First-principles data

LaHfF7 [P21] | r²SCAN | energy of the self-trapped hole level above the valence band maximum: 4.71 eV | energy gain upon hole self-trapping: 2.121 eV